DFT results

Q: What does AM05 give for L12 PtCu3 (+2.4% (001) biaxial strain)?
A: The minimum optical phonon frequency ω_min at the Γ point (imaginary modes negative) is 129.0 cm^-1.

Q: What does HSE06 give for the (010) surface of Sr3As4 (Fdd2) (ending in SrAs over SrAs2, from the bulk band edges)?
A: The surface electron affinity χ is 2.60 eV.

Task: estimate the r2SCAN with HSE06 band edges result for Al_Ti in monoclinic Ba2TiO4 (remark: further charges may be stable).
Answer: acceptor ionization energy (-/0) 1.29 eV and E_c − ε(-/0) 4.44 eV

Q: What does HSE06 give for Hg2W9O27 (Cmc21, no. 36)?
A: The bandgap calculated with spin–orbit coupling (SOC) is 0.85 eV, the volumetric mass density is 7.56 g/cm^3 and the signed distance to the hull of all other phases (positive above) is 33 meV atom⁻¹.